First-principles data

Q: What does r2SCAN meta-GGA give for tetragonal WPtNi₂Ge₂ (space group P4mm, No. 99)?
A: The unit-cell volume (6 atoms) is 81.61 Å³.

Q: What does DFT (PBEsol) give for CsRbBa2I6 (space group Pmn21)?
A: The unit-cell volume is 934.0 Å³, the number of formula units Z is 2 and the volume per atom is 46.70 Å³.

Task: estimate the DFT (PBE) result for tetragonal Er₂MnGa₁₀ (space group I4/mmm, No. 139).
Answer: unit-cell volume (Z = 2) 498.2 Å³

Q: What does r2SCAN meta-GGA give for La2YPt (space group Pnma)?
A: The unit-cell volume (16 atoms) is 502.4 Å³.

Q: What does r2SCAN meta-GGA give for tetragonal WIrCoAl (space group P4mm, No. 99)?
A: The unit-cell volume (Z = 1) is 52.73 Å³.

Q: What does r2SCAN meta-GGA give for tetragonal Ru₂TaGe (space group I4/mmm, No. 139)?
A: The unit-cell volume (Z = 2) is 117.2 Å³ and the volume per atom is 14.65 Å³.

Task: estimate the r2SCAN meta-GGA result for tetragonal Sr₂Au₃ZnAl₄ (space group P4̄m2, No. 115).
Answer: unit-cell volume (10 atoms) 210.4 Å³ and volume per atom 21.04 Å³

Q: What does r2SCAN meta-GGA give for orthorhombic Nd₈V₇SiO₃₂ (space group Pmm2, No. 25)?
A: The unit-cell volume is 693.6 Å³ and the number of formula units Z is 1.

Q: What does PBE+D3(BJ) give for orthorhombic MgZn₃O₄ (space group Amm2, No. 38)?
A: The unit-cell volume is 201.9 Å³, the number of formula units Z is 2 and the volume per atom is 12.62 Å³.

Task: estimate the DFT (PBEsol) result for tetragonal ScAlN₂ (space group P4/nmm, No. 129).
Answer: unit-cell volume 78.96 Å³, number of formula units Z 2 and volume per atom 9.870 Å³

Q: What does HSEsol give for orthorhombic Mn₂Co₃Al (space group Cmmm, No. 65) (remark: doubtful)?
A: The unit-cell volume (Z = 2) is 147.8 Å³.

Task: estimate the AM05 result for rock-salt YP.
Answer: unit-cell volume 176.3 Å³ and number of atoms in the cell 8